First-principles data

We ran r²SCAN on Co2CrGa [Fm-3m] and found that its total spin moment per formula unit is 3.10 μB.
We ran r²SCAN on Hf2GeO2 [P21/m] and found that its total spin moment per formula unit is 0.00 μB.
When monoclinic lithium bismuth sulfide Li3BiS3 [P2_1/m, #11] is calculated with r2SCAN+rVV10, the total spin moment is 0.00 μB/formula unit.
We ran r2SCAN+rVV10 on orthorhombic barium silver chromium selenide BaAg2CrSe4 [I222, #23] and found that its total magnetization is 2.04 μB per formula unit.